formula, space group, theory, result
L12 ScRh3, -, DFT-r2SCAN, volume of the conventional unit cell 59.12 Å³; number of formula units Z 1
SnO2, Pnma, DFT-r2SCAN, volume of the conventional unit cell 157.9 Å³; number of atoms in the cell 12
monoclinic AlNbO4, -, DFT-PBEsol, volume of the conventional unit cell 281.9 Å³; number of atoms in the cell 24
LiCuIn2Te4, I-42m, PET-OMat-S (machine-learned potential), volume of the conventional unit cell 518.4 Å³; number of atoms in the cell 16
HfCrAs, P-62m, DFT-r2SCAN, volume of the conventional unit cell 146.8 Å³; number of atoms in the cell 9; volume per atom 16.31 Å³
YMoN3, P21/m, DFT-r2SCAN, volume of the conventional unit cell 153.7 Å³; number of atoms in the cell 10
CoNi3Si8, P4/mmm, DFT-PBE, volume of the conventional unit cell 158.4 Å³; number of atoms in the cell 12
KN3O4, P21/c, DFT-r2SCAN, volume of the conventional unit cell (32 atoms) 429.4 Å³